DFT results

formula & space group & method & remark & magnetic moment per atom [Bohr magnetons per atom] \\
\hline
tetragonal Y2TlGe2 & P4/mbm & r²SCAN & - & 0.00 \\
tetragonal NiIr2Zn & I-4m2 & r²SCAN & - & 0.00 \\
hexagonal CaNiAs & P63/mmc & r²SCAN & - & 0.07 \\
CeCo4B4-type LuRh4B4 & - & GGA-PBE & - & 0.00 \\
vacancy-ordered double perovskite Rb2PdI6 & - & r2SCAN+rVV10 & - & 0.00 \\
Ba2CuAsF2 & P63/mmc & r²SCAN & - & 0.00 \\
orthorhombic SrBeNBr & Cmce & r²SCAN & - & 0.00 \\
cubic ThURh6 & Fm-3m & GGA-PBE & - & 0.00 \\
SbF3 & R-3 & r2SCAN+rVV10 & - & 0.00 \\
orthorhombic La2Ni2O5 & Pbam & r2SCAN+U & - & 0.00 \\
tetragonal NaCdP & P4/nmm & HSE & - & 0.00 \\
monoclinic YFe5PS3 & Pm & r²SCAN & the magnetic order is undecided & 0.00 \\